Simulation summary

crystal; symmetry; case; experimental value; theory; computed band-gap energy [eV]
K2HI; P4/mmm; -; -; HSE06; 3.88
AuCu3Lu4O12; Pm; -; -; r2SCAN; 1.10
CdB26N26; P321; -; -; r2SCAN+D4; 3.90
GaCaNaH6; F-43m; -; -; HSE06; 1.76
ThSrBaO4; Cmc21; -; -; HSE06; 4.49
FeCoCuTl2S4; P4222; -; -; HSE06+D3; 1.64
CsO3Cl; R3m; on the lattice of RbO3Cl; -; B3LYP; 7.07
LiMgAs; F-43m; -; -; GW (G0W0 from PBEsol); 1.99
ordered In0.4Ga0.6P; Imm2; (100) surface plane, 4.0 Å thick film; In0.4Ga0.6P (alloy, F-43m): optical gap 1.85 eV (continuous film 3-3.5 nm thick on GaP(111), made by In ion implantation and annealing, optical absorption edge extrapolation); PBE0@PBE; 3.20
PdMgTe; F-43m; -; -; HSE06; 0.00
MnCoLi2O4; P2/c; -; -; r2SCAN+U; 1.56
ZnSb2O4; Pbcn; -; -; HSE06; 3.43